First-principles data

Mn<sub>5</sub>Mo [C2/m, monoclinic] was studied in r2SCAN meta-GGA (remark: doubtful), where its volume of the conventional unit cell (12 atoms) equals 170.6 Å³.

Within r2SCAN meta-GGA, GePaRu [Pnma, orthorhombic] is found to have a volume of the conventional unit cell of 230.3 Å³ and a number of atoms in the cell of 12.